DFT results

According to DFT-r2SCAN, trigonal Ba3CdO8Ti2 (P-3m1) has an energy above hull of 29 meV/atom, a cohesive energy of 5.82 eV/atom and a density of 5.41 g/cm³.